Calculated properties

compound, symmetry, method, formation energy [eV/atom]
BaFeAlO4, P63, r2SCAN+U+rVV10, -2.7